DFT results

Crystal, Functional, Remark, Valence-band edge of the film above that of the substrate [eV], Conduction-band edge of the film above that of the substrate [eV]
cubic AlP(110) on a rhombohedral KNdS2(10-14) substrate, r²SCAN+rVV10 with HSE06 band edges, 4f levels left out, 0.41, -0.40
cubic CaSe(100) on a tetragonal SnO2(110) substrate, r²SCAN+rVV10 with HSE06 band edges, -, 2.34, 2.33
zircon-type GdVO4(100) on a rhombohedral RbNdO2(0001) substrate, r²SCAN+rVV10 with HSE06 band edges, 4f levels left out, -3.32, -3.65
R-3c Ba3W2O9(01-12) on I-42d SiO2(100), r²SCAN+rVV10 with HSE06 band edges, -, 1.43, -1.48